{"formula": "Au4Al co-doped with Co (3 of 16 Au sites) and Ga (2 of 4 Al sites)", "xc": "DFT-r2SCAN", "remark": "it fails the test of stability", "(V_compound − V_elements)/V_elements [%]": -2.49, "energy of formation ΔEf [eV/atom]": -0.0807, "energy relative to competing phases [eV/atom]": 0.072}
{"formula": "Ni2RuCu", "sg": "P4/mmm", "xc": "DFT-r2SCAN", "hull distance [meV/atom]": 101, "cohesive energy Ec [eV per atom]": 4.77, "N(EF) [per eV per atom]": 0.80, "Sommerfeld constant without mass enhancement [mJ/(mol K²)]": 7.56, "crystal density [g/cm^3]": 10.16}
{"formula": "NbP2", "sg": "C2/m", "case": "under uniaxial strain of +3.6% in the [010] direction, other dimensions fixed", "xc": "PBEsol+DMFT", "electronic specific heat coefficient [mJ/(mol K²)]": 0.555}
{"formula": "TiV2N", "sg": "P4/nmm", "xc": "r2SCAN, harmonic, at constant volume", "harmonic heat capacity CV at 298 K (r2SCAN) [J/(mol K)]": 81.2}
{"formula": "tetragonal Fe3B", "sg": "I-4", "xc": "DFT-r2SCAN", "phonon entropy Sph(50 K) [J/(mol K)]": 3.2, "phonon entropy Sph(100 K) [J/(mol K)]": 18.8, "phonon entropy Sph(200 K) [J/(mol K)]": 56.4, "phonon entropy Sph(298 K) [J/(mol K)]": 87.2, "phonon entropy Sph(600 K) [J/(mol K)]": 150.8, "phonon entropy Sph(1000 K) [J/(mol K)]": 200.4}
{"formula": "WMn2Si(110) surface", "sg": "Fm-3m", "case": "10.1 Å thin film", "xc": "PBEsol+DMFT", "electronic specific heat coefficient [mJ/(mol K²)]": 17.620}
{"formula": "ordered Ba0.5Sr0.5WO4", "sg": "I-4", "xc": "PET-OMAD-S (machine-learned potential)", "mean coefficient of linear thermal expansion at room temperature [ppm/K]": 12.72, "mean Gruneisen parameter ⟨γ⟩ (300 K)": 1.169, "constant-pressure heat capacity at room temperature [J/(mol K)]": 118.14, "entropy at 298.15 K [J/(mol K)]": 151.80}
{"formula": "CoNiRh4", "sg": "C2/m", "xc": "DFT-r2SCAN", "hull distance [meV/atom]": 58, "cohesive energy Ec [eV per atom]": 5.14, "N(EF) [per eV per atom]": 1.28, "Sommerfeld constant without mass enhancement [mJ/(mol K²)]": 18.12, "crystal density [g/cm^3]": 11.32}
{"formula": "Sc2V3Ge4", "sg": "P2_1/c", "xc": "DFT-r2SCAN", "hull distance [meV/atom]": 0.0, "cohesive energy Ec [eV per atom]": 4.86, "N(EF) [per eV per atom]": 0.36, "Sommerfeld constant without mass enhancement [mJ/(mol K²)]": 7.65, "crystal density [g/cm^3]": 6.15}
{"formula": "Lu2CoAl3", "sg": "P6_3/mmc", "xc": "DFT-r2SCAN", "hull distance [meV/atom]": 0.0, "cohesive energy Ec [eV per atom]": 4.53, "N(EF) [per eV per atom]": 0.42, "Sommerfeld constant without mass enhancement [mJ/(mol K²)]": 6.00, "crystal density [g/cm^3]": 7.65}
{"formula": "Y2NiRh", "sg": "Amm2", "xc": "DFT-r2SCAN", "hull distance [meV/atom]": 14, "cohesive energy Ec [eV per atom]": 5.19, "N(EF) [per eV per atom]": 0.54, "Sommerfeld constant without mass enhancement [mJ/(mol K²)]": 5.12, "crystal density [g/cm^3]": 6.82}
{"formula": "FeRh6Pt2", "sg": "P4_2/mnm", "xc": "DFT-r2SCAN", "hull distance [meV/atom]": 44, "cohesive energy Ec [eV per atom]": 5.48, "N(EF) [per eV per atom]": 1.19, "Sommerfeld constant without mass enhancement [mJ/(mol K²)]": 25.29, "crystal density [g/cm^3]": 14.05, "DFT+SOC formation energy [eV per atom]": -0.078}
{"formula": "Y3PdMg2", "sg": "P4/mmm", "xc": "PBEsol+DMFT", "electronic specific heat coefficient [mJ/(mol K²)]": 15.498}
{"formula": "Mg2ZnIn2", "sg": "Amm2", "xc": "DFT-r2SCAN", "hull distance [meV/atom]": 69, "cohesive energy Ec [eV per atom]": 2.00, "N(EF) [per eV per atom]": 0.38, "Sommerfeld constant without mass enhancement [mJ/(mol K²)]": 4.45, "crystal density [g/cm^3]": 5.34}
{"formula": "LaCo4Zn8", "sg": "I4/mmm", "xc": "DFT-r2SCAN", "hull distance [meV/atom]": 65, "cohesive energy Ec [eV per atom]": 2.81, "N(EF) [per eV per atom]": 0.48, "Sommerfeld constant without mass enhancement [mJ/(mol K²)]": 14.8, "crystal density [g/cm^3]": 7.90}
{"formula": "Zr3CuPd2Al3", "sg": "P-62m", "xc": "PBEsol+DMFT", "electronic specific heat coefficient [mJ/(mol K²)]": 12.717}